formula & symmetry & theory & result \\
\hline
GaScY$_{2}$N$_{4}$ & No. 12 & r²SCAN & unit cell volume 201.3 Å³; number of formula units Z 2 \\
Ga$_{2}$AlIn$_{3}$S$_{3}$Se$_{3}$ & No. 8 & PBE+D3(BJ) & volume of the conventional unit cell (48 atoms) 1210 Å³ \\
SnNiF$_{8}$ & No. 44 & r2SCAN+rVV10 & unit cell volume (20 atoms) 237.2 Å³; volume per atom 11.86 Å³ \\
Ni$_{3}$Sb & No. 221 & SevenNet-0 (machine-learned potential) & unit cell volume (4 atoms) 51.64 Å³ \\
CoRb$_{3}$O$_{3}$I & No. 176 & r2SCAN+U+rVV10 & cell volume V 401.3 Å³; number of atoms in the cell 16; volume per atom 25.08 Å³ \\
Al$_{9}$CuRh$_{2}$ & No. 164 & LDA & volume of the unit cell (12 atoms) 169.5 Å³ \\
NbSi5C6 & P3m1 & GFN1-xTB (tight binding) & cell volume (Z = 1) 140.3 Å³ \\
Li$_{2}$GeI$_{4}$ & No. 12 & r²SCAN & unit cell volume (14 atoms) 449.0 Å³ \\
Cu4O(PO4)2 & P-1 & r²SCAN & volume of the unit cell 338.4 Å³; number of atoms in the cell 30 \\
Cu3Ge & Pm-3m & SevenNet-0 (machine-learned potential) & unit cell volume (4 atoms) 50.85 Å³ \\
RbBrF$_{2}$ & No. 166 & HSE & unit cell volume (hexagonal axes) 334.0 Å³; number of atoms in the cell 12 \\
Al$_{4}$CuPt$_{3}$ & No. 47 & GGA-PBEsol & conventional cell volume 111.9 Å³; number of atoms in the cell 8 \\